{"formula": "tetragonal MgN4Y2Zr", "sg": "I-42m, #121", "xc": "HSE06", "unit cell volume [Å³]": 259.4, "number of formula units Z": 2}
{"formula": "tetragonal CsLiNaNiO2", "sg": "I-4m2, #119", "xc": "PET-OMat-S (machine-learned potential)", "unit cell volume (Z = 2) [Å³]": 202.4}
{"formula": "CrB-type NdPt", "xc": "r2SCAN", "unit cell volume (8 atoms) [Å³]": 190.9, "volume per atom [Å³]": 23.86}
{"formula": "orthorhombic BaNb2O6", "sg": "Amm2, #38", "xc": "r2SCAN", "unit cell volume [Å³]": 258.8, "number of formula units Z": 2}